First-principles data

When melt-quenched amorphous Zr0.58Ta0.3Si0.12O2.15 is calculated with r2SCAN+rVV10 (remark: a learned potential made the glass; this method failed its lab check; its conductivities tend to be low), the Allen-Feldman thermal conductivity at 300 K is 0.875 W/(m K) and the thermal diffusivity at 300 K is 0.366 mm²/s.

When melt-quenched amorphous Hf0.58La0.23Si0.14Al0.05O1.86 is calculated with r2SCAN+rVV10 (remark: a learned potential made the glass; this method failed its lab check; its conductivities tend to be low), the Allen-Feldman thermal conductivity at 300 K is 0.716 W/(m K) and the thermal diffusivity at 300 K is 0.311 mm²/s.